Computed values

compound, symmetry, method, result
YSc2Si4, Immm, HSE, cell volume V 256.0 Å³; number of atoms in the cell 14; volume per atom 18.29 Å³
LaTiNbO6 (lanthanum titanium niobium oxide), "P-31c, #163", HSE, cell volume V (18 atoms) 241.5 Å³
BaPtP, P-6m2, r²SCAN, unit cell volume (Z = 1) 72.66 Å³
wurtzite InP, -, PET-MAD-S 1.6 (machine-learned potential), cell volume V 102.9 Å³; number of formula units Z 2
Pb3Si13 (lead silicide), "R3m, #160", GGA-PBEsol, "unit cell volume (hexagonal axes, Z = 3) 1106 Å³"
CsAlO2 (cesium aluminum oxide), "Fd-3m, #227", r²SCAN, unit cell volume 536.3 Å³; number of formula units Z 8; volume per atom 16.76 Å³
LaCuSnSb (lanthanum copper tin antimonide), "P4/nmm, #129", GGA-PBEsol, cell volume V 192.6 Å³; number of atoms in the cell 8; volume per atom 24.07 Å³
D022 VPt3, I4/mmm, vdW-DF2, conventional cell volume 131.5 Å³; number of formula units Z 2
WSe6AtCl6, "P-1, #2", r2SCAN+rVV10, volume of the unit cell (14 atoms) 389.5 Å³
NbAu intermetallic, "P4/mmm, #123", r²SCAN, unit cell volume (Z = 1) 34.72 Å³
Pb2HfTiO6 (lead hafnium titanium oxide), "P4/mmm, #123", GGA-PBE, conventional cell volume 134.0 Å³; number of formula units Z 1; volume per atom 13.40 Å³
CdSe (cadmium selenide), "P6_3/mmc, #194", LDA, cell volume V 102.8 Å³; number of formula units Z 2